Simulation summary

Within r²SCAN+rVV10, orthorhombic BaIrBi2 [#63] is found to have a main component V_zz of the EFG tensor at Ba of -2.38 ×10²¹ V/m², a quadrupole asymmetry parameter for barium of 1, a magnitude of C_Q(Ba) of 13.6 MHz and a highest Ba NQR frequency of 7.82 MHz.
A Pr substitutional on Zn in tetragonal Zn5TeSe4 [#119] (Wyckoff 4e, fractional coordinates (0, 0, 0.4), defect formation energy minimized over allowed chemical potentials) was studied in r²SCAN with HSE06 band edges, where its defect formation energy of the +1 charge state for E_F at the valence band edge equals 0.41 eV, its defect formation energy of the 0 charge state for E_F at the valence band edge equals 2.46 eV and its defect formation energy of the -1 charge state for E_F at the valence band edge equals 5.11 eV.
Within rev-vdW-DF2, an As substitutional on Se (site 4 of 4) in 4Ha-NbSe2 (site fraction 1/24) is found to have a substitution energy E_sub of 1.56 eV.
Within GGA-PBEsol, CoNi2Ga6 [P-3m1] is found to have a mean density of states in a window of roughly ±0.4 eV centred on E_F of 0.508 states/eV per atom.